Calculated properties

- Y₂MgPd₃ (space group P3̄m1, #164): r2SCAN mean Bader charge (Y) 1.68 e, mean Bader charge (Mg) 1.52 e, mean Bader charge (Pd) -1.63 e
- Ag₃Au₈Zn₂ (space group Cmmm, #65): r2SCAN mean Bader charge (Ag) 0.24 e, mean Bader charge (Au) -0.26 e, mean Bader charge (Zn) 0.66 e
- NH4SnBr3 (space group P21): r²SCAN+rVV10 mean Bader charge (N) -1.15 e, mean Bader charge (H) 0.48 e, mean Bader charge (Sn) 1.19 e, mean Bader charge (Br) -0.66 e
- Fe₆Si₅ (space group C2/m, #12): r2SCAN mean Bader charge (Fe) -0.05 e, mean Bader charge (Si) 0.06 e
- LaYNi₄In₂ (space group Pmm2, #25): r2SCAN mean Bader charge (La) 1.28 e, mean Bader charge (Y) 1.63 e, mean Bader charge (Ni) -0.52 e, mean Bader charge (In) -0.41 e
- Y₂PdTe₃ (space group Pnma, #62): r²SCAN+rVV10 mean Bader charge (Y) 1.82 e, mean Bader charge (Pd) -0.66 e, mean Bader charge (Te) -1.00 e
- GeO2 (space group P6322): r2SCAN mean Bader charge (Ge) 2.59 e, mean Bader charge (O) -1.30 e
- ScInGa₂ (space group P4/mmm, #123): r2SCAN mean Bader charge (Sc) 1.40 e, mean Bader charge (In) -0.28 e, mean Bader charge (Ga) -0.56 e
- Co₂SbTe₂ (space group P6₃/mmc, #194): r²SCAN+rVV10 mean Bader charge (Co) -0.05 e, mean Bader charge (Sb) 0.23 e, mean Bader charge (Te) -0.07 e
- C₈H₈Br₂ (space group P2₁/c, #14): r²SCAN+rVV10 mean Bader charge (C) -0.03 e, mean Bader charge (H) 0.05 e, mean Bader charge (Br) -0.09 e
- CoPd₅Se (space group P4/mmm, #123): r2SCAN mean Bader charge (Co) 0.65 e, mean Bader charge (Pd) -0.10 e, mean Bader charge (Se) -0.16 e
- C6H22N4OS3Sn (space group P-1): r²SCAN+rVV10 mean Bader charge (N) -1.14 e, mean Bader charge (H) 0.24 e, mean Bader charge (Sn) 1.57 e, mean Bader charge (C) 0.33 e, mean Bader charge (O) -1.23 e, mean Bader charge (S) -1.00 e